| formula | symmetry | case | method | result |
|---|---|---|---|---|
| Fe2PtNi9 | P4/mmm | - | PBEsol+SOC | density of states within about 0.4 eV of the Fermi level 1.079 states/eV per atom; largest spin moment on one atom 2.830 μB; largest orbital moment on one atom, in size 0.083 μB |
| KBiSnBr₆ | P4₂nm, tetragonal | - | r²SCAN+rVV10 | field gradient Vzz (K) 0.079 ×10²¹ V/m²; field gradient's asymmetry (K) 0.63; quadrupole coupling size (K) 0.115 MHz; highest NQR line (K) 0.061 MHz; field gradient Vzz (Bi) 4.77 ×10²¹ V/m²; field gradient's asymmetry (Bi) 0.91 |
| NbW₃Mo(010) surface | Fmm2, orthorhombic | 4.5 Å thick film | hybrid DFT (HSE06) | density of states within about 0.2 eV of the Fermi level 0.765 states/eV per atom |
| zinc-blende AlAs | - | Cᵢ migration, charge state -2 | hybrid DFT (HSE06) | migration barrier (in all three dimensions) 1.01 eV |